V$_{4}$Fe (C2/m); DFT-r2SCAN; bandwidth of hyperbolic dispersion: 0.00 eV; mean imaginary part of the interband dielectric function from 800 to 2500 nm: 55
CuS (P6$_{3}$mc); DFT-r2SCAN; bandwidth of hyperbolic dispersion: 0.00 eV; mean imaginary part of the interband dielectric function from 800 to 2500 nm: 15
Sc$_{3}$MgPd$_{2}$ (P4/mmm); DFT-r2SCAN; bandwidth of hyperbolic dispersion: 0.00 eV; mean imaginary part of the interband dielectric function from 800 to 2500 nm: 24
MgInGa (P$\bar{6}$2m); DFT-r2SCAN; bandwidth of hyperbolic dispersion: 0.00 eV; mean imaginary part of the interband dielectric function from 800 to 2500 nm: 79